Simulation summary

MgMn2Pt3 [P4/mmm] was studied in r2SCAN, where its largest spin moment within a sphere equals 4.05 μB. Within r2SCAN+rVV10, AmSe2I2 [P-1] is found to have a largest spin moment within a sphere of 5.96 μB. Within r2SCAN, HfTi4In [Cmmm] is found to have a largest spin moment within a sphere of 0.63 μB. Ti3Sb [Cmcm] was studied in r2SCAN, where its largest spin moment within a sphere equals 0.66 μB. V3Sb2S6 [P63/mcm] was studied in r2SCAN, where its largest spin moment within a sphere equals 0.82 μB. MgCrRh14 [P4/mmm] was studied in r2SCAN, where its largest spin moment within a sphere equals 2.76 μB. Within r2SCAN+U, Sr5Co2F16 [Ccce] is found to have a largest spin moment within a sphere of 3.15 μB and a best other order less best altermagnet of -0.6 meV per magnetic atom. Within r2SCAN, Li2PaS3 [C2/m] is found to have a largest spin moment within a sphere of 0.91 μB.